First-principles data

Task: estimate the RPBE result for orthorhombic Fe2PtNi (space group Pmmm).
Answer: unit cell volume 52.50 Å³, number of atoms in the cell 4 and volume per atom 13.13 Å³

Task: estimate the r2SCAN+rVV10 result for monoclinic Cs2TlBiCl6 (space group P2_1/c).
Answer: unit cell volume (Z = 2) 703.6 Å³

Task: estimate the PET-OMat-S (machine-learned potential) result for hexagonal CeGa2 (space group P6/mmm).
Answer: unit cell volume (Z = 1) 67.00 Å³

Q: What does r2SCAN give for tetragonal Mg2ScHg (space group I4/mmm)?
A: The unit cell volume is 342.9 Å³ and the number of formula units Z is 4.

Q: What does PBE give for monoclinic dirubidium molybdate?
A: The unit cell volume is 597.9 Å³ and the number of atoms in the cell is 28.

Task: estimate the HSE06 result for ScOF (space group R-3m).
Answer: unit cell volume (hexagonal axes, 18 atoms) 195.1 Å³ and volume per atom 10.84 Å³

Task: estimate the SevenNet-0 (machine-learned potential) result for orthorhombic Ba2MnSi3 (space group Fmmm).
Answer: unit cell volume 1253 Å³ and number of formula units Z 8

Q: What does LDA give for trigonal Ga2AlAs3 (space group P3m1)?
A: The unit cell volume is 268.1 Å³, the number of atoms in the cell is 12 and the volume per atom is 22.34 Å³.

Q: What does PBEsol give for cubic double perovskite strontium iron molybdate?
A: The unit cell volume (40 atoms) is 486.7 Å³ and the volume per atom is 12.17 Å³.

Q: What does r2SCAN give for PdPtS2 (space group P42/m)?
A: The unit cell volume (Z = 4) is 277.9 Å³.

Task: estimate the r2SCAN result for tetragonal YScMg (space group I4mm).
Answer: unit cell volume 161.6 Å³ and number of formula units Z 2

Task: estimate the PBEsol result for trigonal NaLiBe2Bi2 (space group P-3m1).
Answer: unit cell volume (6 atoms) 124.6 Å³

Q: What does r2SCAN give for Zr2NiSiP (space group P63/mmc)?
A: The unit cell volume (10 atoms) is 166.0 Å³ and the volume per atom is 16.60 Å³.

Task: estimate the r2SCAN result for cubic carnegieite NaAlSiO4.
Answer: unit cell volume 394.8 Å³ and number of formula units Z 4

Q: What does PBE+U give for monoclinic Cr2SeO4F2 (space group C2/c)?
A: The unit cell volume is 491.4 Å³, the number of formula units Z is 4 and the volume per atom is 13.65 Å³.

Q: What does AM05 give for trigonal YAuTe2 (space group P-3m1)?
A: The unit cell volume is 108.5 Å³, the number of atoms in the cell is 4 and the volume per atom is 27.12 Å³.

Task: estimate the PBEsol result for monoclinic Ga4Al4As6BiSb (space group Pm).
Answer: unit cell volume 394.3 Å³ and number of atoms in the cell 16

Q: What does PBEsol give for monoclinic NaLiH4O2BrI (space group Pm)?
A: The unit cell volume is 154.3 Å³ and the number of atoms in the cell is 10.

Q: What does PBE+U give for tetragonal ZnMnNiO4 (space group P4_322)?
A: The unit cell volume is 300.7 Å³ and the number of atoms in the cell is 28.

Task: estimate the r2SCAN result for HgTl2ClF (space group I-4m2).
Answer: unit cell volume (Z = 2) 304.9 Å³

Task: estimate the MS2 result for trigonal Al5GaAs6 (space group P31m).
Answer: unit cell volume (Z = 1) 275.6 Å³ and volume per atom 22.97 Å³

Q: What does r2SCAN+U give for monoclinic GeV3O9 (space group Cc)?
A: The unit cell volume (Z = 4) is 757.1 Å³.

Task: estimate the r2SCAN+SOC result for tetragonal NaBaTa2O6 (space group P4/mmm).
Answer: unit cell volume 130.2 Å³, number of formula units Z 1 and volume per atom 13.02 Å³

Task: estimate the r2SCAN result for In3GaSbP3 (space group R3m).
Answer: unit cell volume (hexagonal axes, 24 atoms) 634.2 Å³